## ordered CsIn$_{0.5}$Ga$_{0.5}$Te$_2$ (space group Cc, #9)
r2SCAN+rVV10 results
formation enthalpy: -0.91 eV atom⁻¹

## TaGa$_2$Al (space group I4/mmm, #139)
WC results
formation enthalpy: -0.22 eV atom⁻¹

## calcite-type VBO$_3$
vdW-DF3-opt2 results
formation enthalpy: -2.49 eV atom⁻¹

## MnCu$_4$In (space group P6$_3$mc, #186)
r²SCAN results
formation enthalpy: -0.06 eV atom⁻¹

## YbSi$_2$ (space group P6/mmm, #191)
r²SCAN results
formation enthalpy: -0.53 eV atom⁻¹

## B$_4$P$_2$AsSb (space group P3m1, #156)
r²SCAN results
formation enthalpy: -0.05 eV atom⁻¹

## Ba2SrAl2As4 (space group C2/m)
HSE06 results
remark: doubtful: it includes the strain energy of another functional's geometry
formation enthalpy: -1.10 eV atom⁻¹

## CoMnRuO6 (space group P42nm)
r2SCAN+U results
formation enthalpy: -1.38 eV atom⁻¹

## ZrAuZn2 (space group F-43m)
r²SCAN results
formation enthalpy: -0.37 eV atom⁻¹

## ordered DySI$_{0.5}$Br$_{0.5}$ (space group Pmm2, #25)
r2SCAN+rVV10 results
formation enthalpy: -2.19 eV atom⁻¹

## ordered Hf$_{0.5}$Ti$_{1.5}$N (space group P$\bar{3}$m1, #164)
r²SCAN results
formation enthalpy: -1.40 eV atom⁻¹

## La₃NdNi₂Ti₂O₁₂ (space group P1̄)
r²SCAN results
formation enthalpy: -3.18 eV atom⁻¹